Simulation summary

1. MgZn3S2Te2 [R3m], on the lattice of CdZn3S2Te2: vdW-DF3-opt1 theoretical smallest direct gap 0.294 eV
2. monolayer WTe2 stacked on monolayer W0.75Mo0.25Se2: r2SCAN+rVV10 binding energy 17.36 meV/Å², spacing 3.736 Å, interface dipole -0.032 eV
3. 4H-SiC [P63mc, no. 186], F interstitial adjacent to a F-for-C substitution (F_i–F_C): r²SCAN transition level above valence band (+2/+1) 1.82 eV, transition level above valence band (+1/0) 2.25 eV
4. hexagonal Sr4RhCuZn2 [P-6m2, no. 187]: r2SCAN+rVV10 interband ε2 (0.5 eV) 89, interband ε2 (0.75 eV) 29, interband ε2 (1 eV) 20, interband ε2 (1.25 eV) 16, interband ε2 (1.5 eV) 13, interband ε2 (2 eV) 8.5